First-principles data

AsB2P (P-4m2, tetragonal) / r2SCAN / constant-volume heat capacity (Cv, 50 K) 3.6 J/(mol K) / constant-volume heat capacity (Cv, 100 K) 18.0 J/(mol K) / constant-volume heat capacity (Cv, 200 K) 44.0 J/(mol K) / constant-volume heat capacity (Cv, 298 K) 63.2 J/(mol K) / constant-volume heat capacity (Cv, 600 K) 87.2 J/(mol K) / constant-volume heat capacity (Cv, 1000 K) 94.8 J/(mol K)
CaFeLaO6Ti (Pc, monoclinic) / r²SCAN+U / constant-volume heat capacity (Cv, 50 K) 26 J/(mol K) / constant-volume heat capacity (Cv, 100 K) 82 J/(mol K) / constant-volume heat capacity (Cv, 200 K) 161 J/(mol K) / constant-volume heat capacity (Cv, 298 K) 199 J/(mol K) / constant-volume heat capacity (Cv, 600 K) 234 J/(mol K) / constant-volume heat capacity (Cv, 1000 K) 244 J/(mol K)
CK2O7PSb (P21/m, monoclinic) / r2SCAN / constant-volume heat capacity (Cv, 50 K) 58 J/(mol K) / constant-volume heat capacity (Cv, 100 K) 115 J/(mol K) / constant-volume heat capacity (Cv, 200 K) 174 J/(mol K) / constant-volume heat capacity (Cv, 298 K) 208 J/(mol K) / constant-volume heat capacity (Cv, 600 K) 260 J/(mol K) / constant-volume heat capacity (Cv, 1000 K) 282 J/(mol K)
InSnVF6 (P1) / r²SCAN+U+rVV10 / constant-volume heat capacity (Cv, 50 K) 63.9 J/(mol K) / constant-volume heat capacity (Cv, 100 K) 117.0 J/(mol K) / constant-volume heat capacity (Cv, 200 K) 173.7 J/(mol K) / constant-volume heat capacity (Cv, 298 K) 197.1 J/(mol K) / constant-volume heat capacity (Cv, 600 K) 216.9 J/(mol K) / constant-volume heat capacity (Cv, 1000 K) 221.4 J/(mol K)
beta-cuprous tetrachloroaluminate (CuAlCl4) / r²SCAN+rVV10 / constant-volume heat capacity (Cv, 50 K) 52.8 J/(mol K) / constant-volume heat capacity (Cv, 100 K) 89.4 J/(mol K) / constant-volume heat capacity (Cv, 200 K) 121.8 J/(mol K) / constant-volume heat capacity (Cv, 298 K) 134.4 J/(mol K) / constant-volume heat capacity (Cv, 600 K) 145.2 J/(mol K) / constant-volume heat capacity (Cv, 1000 K) 148.2 J/(mol K)
alpha-rhombohedral elemental boron (B) / r2SCAN / constant-volume heat capacity (Cv, 50 K) 0.1 J/(mol K) / constant-volume heat capacity (Cv, 100 K) 0.9 J/(mol K) / constant-volume heat capacity (Cv, 200 K) 5.4 J/(mol K) / constant-volume heat capacity (Cv, 298 K) 10.7 J/(mol K) / constant-volume heat capacity (Cv, 600 K) 19.4 J/(mol K) / constant-volume heat capacity (Cv, 1000 K) 22.7 J/(mol K) [observed: B (β-B, R-3m): heat capacity = 11.2 J/(mol K) (298 K)]